Simulation summary

Al2AsGaP2 in Imm2 by PET-MAD-S 1.6 (machine-learned potential) => cell volume 254.9 Å³, number of atoms in the cell 12
HgMg2Sn in Fm-3m by r2SCAN+D3(BJ) => cell volume (16 atoms) 350.6 Å³
Bi4PdRh in P4/mmm by r²SCAN => cell volume (Z = 1) 149.3 Å³, volume per atom 24.89 Å³
Ti2NAs in R3m by r2SCAN+D3(BJ) => cell volume (hexagonal axes, 12 atoms) 151.3 Å³
Ag4BiSn in F-43m by r²SCAN => cell volume 508.5 Å³, number of atoms in the cell 24, volume per atom 21.19 Å³
Ag2FrKTe2 in P-3m1 by r2SCAN+SOC => cell volume (Z = 1) 212.0 Å³
SrC3 in Pm by r2SCAN+rVV10 => cell volume 374.4 Å³, number of atoms in the cell 24, volume per atom 15.60 Å³
Ca5FO12P3 in P6_3/m by rVV10 => cell volume 531.3 Å³, number of formula units Z 2, volume per atom 12.65 Å³
PbS4Sn2Zn in Cm by r2SCAN-L => cell volume (Z = 2) 408.6 Å³
cubic BaO3Ti by MACE-MPA-0 (a learned potential that was trained on PBE), at its own relaxed structure and not DFT's => cell volume (5 atoms) 65.50 Å³
NbS2Se2W in Cm by PBE+D3(BJ) => cell volume (Z = 2) 228.8 Å³
Au5Cl4H in I4/mmm by r2SCAN+D3(BJ) => cell volume (Z = 2) 472.4 Å³, volume per atom 23.62 Å³
BrCsHgI2 in P2_1/m by HSE => cell volume (Z = 2) 511.6 Å³
C20H8S2 in P2_1/c by SevenNet-0+D3(BJ) (machine-learned potential) => cell volume (Z = 2) 605.6 Å³
As3LaZn3 in P6_3/mmc by GGA-PBE => cell volume 322.4 Å³, number of formula units Z 2, volume per atom 23.03 Å³
Ba2CuInS4 in C2 by r²SCAN => cell volume (Z = 2) 416.3 Å³
AgAlPtRu in F-43m by PET-OMAD-S (machine-learned potential) => cell volume (Z = 4) 232.9 Å³, volume per atom 14.56 Å³
YNbO4 in P21 by MACE-MPA-0 (machine-learned potential) => cell volume 150.4 Å³, number of formula units Z 2
BiIn7Ga24O48 in Cm by B3LYP => cell volume 1981 Å³, number of atoms in the cell 160, volume per atom 12.38 Å³
Ga2La2Ni4Sr in C2/m by r²SCAN => cell volume 357.3 Å³, number of formula units Z 2
CSc3 in R-3c by GGA-PBEsol => cell volume (hexagonal axes) 443.6 Å³, number of formula units Z 6
Co3GaZr3 in Cmcm by r²SCAN => cell volume 443.8 Å³, number of formula units Z 4
InPdSr in C2/m by r2SCAN+SOC => cell volume (12 atoms) 309.2 Å³
Cd4S3Se6TeZn6 in Pm by GGA-PBEsol => cell volume 483.8 Å³, number of formula units Z 1